Calculated properties

V (Im-3m)
functional: DFT (PBE)
unit cell volume: 27.03 Å³
number of atoms in the cell: 2